formula, space group, functional, result
Ba2PF, Pnma, r2SCAN, unit cell volume 538.4 Å³; number of formula units Z 4; volume per atom 33.65 Å³
MgHg3, Pm-3m, PET-OMat-S (machine-learned potential), unit cell volume 93.92 Å³; number of atoms in the cell 4
Mg4CdO5, "Immm, orthorhombic", MACE-MPA-0 (machine-learned potential), unit cell volume 210.7 Å³; number of formula units Z 2
Sc6O5, "C2/m, monoclinic", r²SCAN+rVV10, unit cell volume 263.8 Å³; number of atoms in the cell 22
Cu2Au8Zn, "C2/m, monoclinic", r2SCAN, unit cell volume (Z = 2) 356.6 Å³; volume per atom 16.21 Å³
K12BaY13BiS25, "P1, triclinic", r2SCAN, unit cell volume (Z = 1) 1368 Å³
zinc-blende ZnSe, -, r²SCAN+D3(BJ)-ATM, unit cell volume (Z = 4) 179.7 Å³
Mn5Pt2Pd3, "P2/m, monoclinic", SevenNet-0 (machine-learned potential), unit cell volume (10 atoms) 152.3 Å³